{"formula": "K5SbO4F2", "sg": "Amm2", "xc": "DFT-r2SCAN", "energy above hull [meV/atom]": 30, "cohesive energy [eV/atom]": 3.77, "density [g/cm³]": 2.88, "formation energy with spin-orbit coupling [eV/atom]": -2.104}
{"formula": "ThTa2O7", "sg": "No. 12", "xc": "DFT-HSE06", "computed least direct gap [eV]": 4.27, "computed band gap with spin-orbit coupling [eV]": 4.26, "computed least direct gap with spin-orbit coupling [eV]": 4.26}
{"formula": "BaZnTe2O7", "sg": "Ama2", "xc": "DFT-r2SCAN", "field gradient Vzz (Ba) [×10²¹ V/m²]": -9.61, "field gradient's asymmetry (Ba)": 0.74, "quadrupole coupling size (Ba) [MHz]": 54.8, "highest NQR line (Ba) [MHz]": 29.8, "field gradient Vzz (Zn) [×10²¹ V/m²]": 5.57, "field gradient's asymmetry (Zn)": 0.24}
{"formula": "FrHgAs", "sg": "No. 194", "xc": "r²SCAN+rVV10", "field gradient Vzz (Fr) [×10²¹ V/m²]": -24.4, "field gradient's asymmetry (Fr)": 0.00, "field gradient Vzz (As) [×10²¹ V/m²]": -22.2, "field gradient's asymmetry (As)": 0.00, "quadrupole coupling size (As) [MHz]": 167, "highest NQR line (As) [MHz]": 83.5}
{"formula": "epsilon-Cu3Sn", "sg": "Pmmn", "case": "-3.6% biaxial strain in the (010) plane, other dimensions held", "xc": "DFT-PBEsol", "lowest optical phonon at the zone centre (negative if imaginary) [cm⁻¹]": 106.0}
{"formula": "Tl2S5", "sg": "No. 19", "xc": "r²SCAN+rVV10 and r²SCAN", "strongest infrared line [cm-1]": 469, "strongest infrared line's intensity [km/mol]": 102, "total infrared intensity [km/mol]": 896, "highest polar longitudinal frequency [cm-1]": 491}
{"formula": "Mg2ZnCrN4", "sg": "No. 121", "case": "free carriers (electrons)", "xc": "HSE06+SOC", "Seebeck coefficient at 600 K (doping 1e+18 per cm³) [μV/K]": -601, "Seebeck coefficient at 600 K (doping 1e+19 per cm³) [μV/K]": -404, "Seebeck coefficient at 600 K (doping 1e+20 per cm³) [μV/K]": -216, "Seebeck coefficient at 600 K (doping 1e+21 per cm³) [μV/K]": -77}
{"formula": "bcc Mo(111)/trigonal Mg4Ta2O9(0001)", "xc": "r²SCAN+rVV10", "shortest distance across [Å]": 2.16, "interface dipole [eV]": 1.90}
{"formula": "TlAgFeBr4", "sg": "I-4", "xc": "r²SCAN+U+rVV10", "other spins edge below the valence band top [eV]": 0.06, "other spins edge above the conduction band bottom [eV]": 1.11}
{"formula": "ordered Sr0.75Ca0.25Ag", "sg": "No. 6", "xc": "DFT-r2SCAN", "states at the Fermi level [per eV per atom]": 0.53}
{"formula": "Fe5Ni4Si3", "sg": "No. 44", "xc": "DFT-HSE06", "volume [Å³/atom]": 11.3}
{"formula": "CsBaSrO6I", "sg": "No. 146", "xc": "DFT-PBEsol", "energy of formation [eV/atom]": -1.77}
{"formula": "Cu15In8Al8RhS32", "sg": "No. 3", "xc": "r²SCANh", "computed band gap with spin-orbit coupling [eV]": 1.71, "density [g/cm³]": 4.19, "energy above competing phases [meV/atom]": 26}
{"formula": "cubic AlAs(100)/rhombohedral La4Ti3O12(10-14)", "xc": "r²SCAN+rVV10", "work of separation [J/m²]": 1.66, "shortest distance across [Å]": 1.74, "interface dipole [eV]": 2.84}
{"formula": "ordered Bi2Se0.5S2.5", "sg": "No. 12", "case": "sulfur monovacancy, Wyckoff 4i, x = 0.33, y = 0, z = 0.65, growth conditions giving the defect its lowest formation energy", "xc": "r²SCAN+rVV10 with HSE06 band edges", "remark": "further charges may be stable", "formation energy with Fermi level in mid gap [eV]": -0.88}
{"formula": "amorphous Zn53Sn38Ga9 oxide", "xc": "r²SCAN+rVV10", "remark": "a learned potential made the glass; this method failed its lab check; its conductivities tend to be low", "Allen-Feldman thermal conductivity (600 K) [W/(m K)]": 0.918}
{"formula": "AgCr2Te4 (111) surface", "sg": "No. 227", "case": "outermost layer Cr, subsurface Ag", "xc": "r²SCAN+rVV10", "work function [eV]": 3.88}
{"formula": "PdZnO2", "sg": "No. 166", "xc": "PET-OMat-S (machine-learned potential)", "volume [Å³/atom]": 12.0}
{"formula": "WTeO6", "sg": "No. 225", "xc": "DFT-r2SCAN", "electrons per atom (filled shells, O 2p)": 5.0, "band centre from the valence band top (filled shells, O 2p) [eV]": -2.86}
{"formula": "CaCu2SiS4", "sg": "No. 121", "xc": "r²SCAN shifted to the HSE06 gap", "onset of direct absorption at 1 per μm [eV]": 3.52, "computed onset above band gap [eV]": 0.48, "onset of direct absorption at 10 per μm [eV]": 3.90, "direct absorption at 589 nm [per μm]": 0.00, "efficiency of an ideal solar cell 0.5 μm thick by direct absorption [%]": 1.3}
{"formula": "RbZn2(BO3)Br2", "sg": "No. 155", "xc": "DFT-r2SCAN", "electron Frohlich coupling": 2.73, "electron polaron binding [meV]": 90, "electron polaron mass [m_e]": 0.76, "hole Frohlich coupling": 7.34, "mean longitudinal polar phonon [meV]": 32}
{"formula": "ZnIn8Sn2", "sg": "No. 12", "xc": "DFT-r2SCAN", "remark": "elastically unstable", "elastic constant (C44) [GPa]": -2.3, "elastic constant (C55) [GPa]": 8.7, "elastic constant (C66) [GPa]": 0.4, "elastic constant (C15) [GPa]": -4.4, "elastic constant (C25) [GPa]": 1.8, "elastic constant (C35) [GPa]": 4.4}
{"formula": "MgB2C2", "sg": "Cmce", "case": "at 300 K", "xc": "DFT-r2SCAN", "median speed (heat carriers along the worst direction) [km/s]": 5.5, "median lifetime (heat carriers along the worst direction) [ps]": 8.6}
{"formula": "InGaZnO4", "sg": "P2/m", "case": "Al on Ga's site next to N on O's site, an ordered alloy", "xc": "DFT-HSE06", "remark": "Al_Ga–N_O(+5) may not be converged; shallow levels aren't counted", "highest stable charge [e]": 5}
{"formula": "TiCr2", "sg": "No. 227", "case": "uniaxially strained by +0.5% along [111]", "xc": "EV93", "density of states within about 0.2 eV of the Fermi level [states/eV per atom]": 0.522}
{"formula": "Sc4Bi2N", "sg": "I4/mmm", "xc": "DFT-r2SCAN", "remark": "metallic, and in good metals electrons carry most of the heat", "bulk over shear modulus": 2.00, "longitudinal sound speed [km/s]": 4.36, "transverse sound speed [km/s]": 2.39, "mean sound speed [km/s]": 2.66, "Debye temperature [K]": 287, "minimum lattice thermal conductivity [W/(m K)]": 0.67}
{"formula": "C8H6O6Pb", "sg": "No. 2", "xc": "r²SCAN+rVV10", "mean phonon frequency (Pb) [cm-1]": 73, "mean phonon frequency (H) [cm-1]": 1673, "mean phonon frequency (C) [cm-1]": 906, "mean phonon frequency (O) [cm-1]": 472}
{"formula": "P4/nmm Ta2Se(001) on R-3m BaNiF6(11-20)", "xc": "r²SCAN+rVV10", "remark": "this method failed a lab check: work of separation", "work of separation [J/m²]": 1.07}
{"formula": "skutterudite IrAs3", "xc": "B3LYP", "energy of formation [eV/atom]": -0.47}
{"formula": "MnAu4In", "sg": "P4/mmm", "xc": "DFT-r2SCAN", "net moment [μB/atom]": 0.00}
{"formula": "Mg6MnAs2", "sg": "No. 189", "case": "+1.5% [0001] uniaxial strain, lateral dimensions fixed", "xc": "PBEsol+DMFT", "largest lasting moment of a d shell in the paramagnet [μB]": 3.156, "largest instantaneous moment of a d shell [μB]": 3.280}
{"formula": "C15H14N2O", "sg": "No. 2", "xc": "r²SCAN+rVV10", "field gradient Vzz (O) [×10²¹ V/m²]": -12.2, "field gradient's asymmetry (O)": 0.79, "quadrupole coupling size (O) [MHz]": 7.55, "highest NQR line (O) [MHz]": 2.07}